DFT results

Calculations on BaVN2 (Cmce) with r²SCAN yield a volume of the conventional unit cell (32 atoms) of 528.6 Å³. Calculations on cubic Ba<sub>2</sub>HgIn (No. 225) with GGA-PBEsol yield a volume of the conventional unit cell of 567.1 Å³, a number of atoms in the cell of 16 and a volume per atom of 35.44 Å³.